DFT results

r2SCAN+rVV10 run on monoclinic BaSnS2 (P21/c) finished: lattice vibrational free energy at 50 K = 27 meV atom⁻¹, lattice vibrational free energy at 100 K = 21 meV atom⁻¹, lattice vibrational free energy at 200 K = -3 meV atom⁻¹, lattice vibrational free energy at 298 K = -38 meV atom⁻¹, lattice vibrational free energy at 600 K = -188 meV atom⁻¹, lattice vibrational free energy at 1000 K = -446 meV atom⁻¹
r2SCAN+U run on Mn2In2O7 (Fd-3m) finished: lattice vibrational free energy at 50 K = 70 meV atom⁻¹, lattice vibrational free energy at 100 K = 69 meV atom⁻¹, lattice vibrational free energy at 200 K = 61 meV atom⁻¹, lattice vibrational free energy at 298 K = 46 meV atom⁻¹, lattice vibrational free energy at 600 K = -36 meV atom⁻¹, lattice vibrational free energy at 1000 K = -199 meV atom⁻¹
r2SCAN meta-GGA run on hexagonal CoNi7 (P-6m2) finished: lattice vibrational free energy at 50 K = 36 meV atom⁻¹, lattice vibrational free energy at 100 K = 34 meV atom⁻¹, lattice vibrational free energy at 200 K = 20 meV atom⁻¹, lattice vibrational free energy at 298 K = -5 meV atom⁻¹, lattice vibrational free energy at 600 K = -123 meV atom⁻¹, lattice vibrational free energy at 1000 K = -338 meV atom⁻¹
r2SCAN meta-GGA run on orthorhombic NbCoB2 (Pnma) finished: lattice vibrational free energy at 50 K = 75 meV atom⁻¹, lattice vibrational free energy at 100 K = 75 meV atom⁻¹, lattice vibrational free energy at 200 K = 68 meV atom⁻¹, lattice vibrational free energy at 298 K = 55 meV atom⁻¹, lattice vibrational free energy at 600 K = -20 meV atom⁻¹, lattice vibrational free energy at 1000 K = -173 meV atom⁻¹